Simulation summary

1. Sr5Fe5O14 [Pmmm]: HSE06 hybrid DFT calculated band gap 0.00 eV